| crystal | space group | system | theory | remark | result |
|---|---|---|---|---|---|
| Ca₂MgRh₄Ge₃ | P4̄m2, #115 | (1 0 0) face, CaRh₂Ge₂-terminated, with CaMgRh₂Ge beneath | DFT-r2SCAN | - | work function Φ 3.91 eV |
| DyMoB₄ | Pbam, #55 | holes in the valence band | r2SCAN + spin-orbit coupling | The undoped crystal's own electrons and holes change the coefficient by 10 μV/K or more up to 10¹⁸ per cm³ at 300 K, up to 10¹⁹ at 600 K and up to 10²⁰ at 900 K, and the second set's often at heavier doping and lower temperature too. Those values, of which some even have their sign reversed, hang on the gap, and on giving electrons and holes the same relaxation time. r2SCAN usually makes a gap too narrow. In the DFT code and without spin-orbit coupling, HSE06 gives these bands a gap of 0.49 eV | Seebeck coefficient at 600 K and a carrier concentration of 1e+18 cm⁻³ 28 μV/K; Seebeck coefficient at 600 K and a carrier concentration of 1e+19 cm⁻³ 165 μV/K; Seebeck coefficient at 600 K and a carrier concentration of 1e+20 cm⁻³ 228 μV/K; Seebeck coefficient at 600 K and a carrier concentration of 1e+21 cm⁻³ 73 μV/K |
| CdInPS | R3m, #160 | - | r2SCAN+rVV10 and r2SCAN | - | electron–LO-phonon coupling constant αe 0.264; electron polaron binding energy 10 meV; polaron mass for electrons 0.11 mₑ; Fröhlich polaron coupling constant for holes 0.556; polaron binding energy Ep (holes) 22 meV; effective mass of the hole polaron 0.55 mₑ |
| Mo2Pd9Cu | P4/mmm | - | DFT-r2SCAN | - | magnitude of CQ(Cu) 8.46 MHz; max. NQR freq. (Cu) 4.23 MHz |
| TaN(100)–1L BiOBr interface | - | - | r2SCAN+rVV10 | - | vertical separation dz at the interface 2.84 Å; WF of the contact 3.05 eV; vacuum level (VL) shift due to the added sheet 1.04 eV |
| C10H12Co2N2O10 | P21/c | - | r2SCAN+rVV10 shifted to the HSE06 gap | - | direct absorption onset at α = 1 μm⁻¹ 3.52 eV; calculated energy difference ΔE (absorption onset minus band gap) 0.03 eV; direct absorption onset at α = 10 μm⁻¹ 3.62 eV; direct absorption coefficient at 589 nm 0.00 per μm; maximum theoretical PV efficiency for a 0.5-micrometer-thick absorber (direct absorption only) 1.1 % |
| Rb2Er2PaTe6 | C2/m | - | r2SCAN+rVV10 | - | average volume per atom 39.4 Å3/atom |
| Na6WP4 | P63mc | - | DFT-HSE06 | - | calculated Eg 1.88 eV |